## Ba2AuP (space group No. 225)
r2SCAN+SOC results
cell volume V: 488.8 Å³
number of formula units Z: 4
volume per atom: 30.55 Å³

## PtInGa (space group No. 129)
r²SCAN results
unit cell volume: 117.7 Å³
number of formula units Z: 2

## HfTiMo2N4 (space group No. 25)
GGA-PBEsol results
cell volume: 79.91 Å³
number of formula units Z: 1

## Sc3PS3 (space group No. 221)
r2SCAN+rVV10 results
unit-cell volume (7 atoms): 139.6 Å³
volume per atom: 19.94 Å³

## MoAu5 (space group No. 189)
GGA-PBEsol results
unit cell volume (Z = 1): 100.2 Å³

## Ba2Re6S11 (space group No. 167)
r²SCAN results
cell volume (hexagonal axes, 114 atoms): 2378 Å³

## magnesium germanium arsenide (space group No. 122)
GGA-PBEsol results
cell volume: 394.8 Å³
number of formula units Z: 4

## hcp yttrium
r²SCAN results
cell volume V: 66.89 Å³
number of atoms in the cell: 2

## B2 MnPd
PW91 results
unit-cell volume: 29.99 Å³
number of atoms in the cell: 2
volume per atom: 14.99 Å³

## fluorite-type CoSi2 (space group Fm-3m)
PW91 results
unit cell volume (12 atoms): 154.4 Å³

## Zn4MoN4 (space group P21)
r²SCAN results
conventional cell volume: 914.4 Å³
number of formula units Z: 8
volume per atom: 12.70 Å³

## RbMgAuS2 (space group Cmme)
GGA-PBEsol results
cell volume: 498.8 Å³
number of formula units Z: 4

## NaSc(SeO3)2 (space group No. 62)
optB88-vdW results
cell volume: 576.4 Å³
number of atoms in the cell: 40

## LaMg2 (space group No. 194)
r²SCAN results
unit cell volume: 340.7 Å³
number of atoms in the cell: 12

## GaAlPSb (space group Pmm2)
MS0 results
unit cell volume: 98.70 Å³
number of atoms in the cell: 4

## MnFeCoSn (space group No. 47)
OFR2 results
conventional cell volume: 53.54 Å³
number of atoms in the cell: 4
volume per atom: 13.38 Å³

## germanium diselenide (space group No. 43)
r²SCAN results
cell volume (Z = 24): 2191 Å³

## hexagonal lanthana (space group No. 164)
r2SCAN+rVV10 results
conventional cell volume (5 atoms): 81.20 Å³

## cubic double perovskite Sr2MnTeO6
BEEF-vdW results
remark: not the ground state
unit cell volume (40 atoms): 543.0 Å³
volume per atom: 13.57 Å³

## L12 AlCo3
GGA-PBEsol results
unit cell volume: 43.86 Å³
number of atoms in the cell: 4

## CuAu-ordered Ga2SbAs (space group P-4m2)
optB88-vdW results
unit cell volume: 109.2 Å³
number of formula units Z: 1

## LiY7SnSi7 (space group No. 59)
r²SCAN results
volume of the unit cell: 701.4 Å³
number of atoms in the cell: 32
volume per atom: 21.92 Å³

## GdCrB3C (space group No. 55)
PBE+U results
unit cell volume: 229.4 Å³
number of formula units Z: 4

## TiV2Mo6 (space group No. 162)
revTPSS results
cell volume (9 atoms): 134.0 Å³